DFT results

| Crystal | Symmetry | Functional | Conventional cell volume [Å³] | Number of formula units Z | Volume per atom [Å³] |
|---|---|---|---|---|---|
| CsBa2Br5 | P21/c | HSEsol | 1174 | 4 | 36.69 |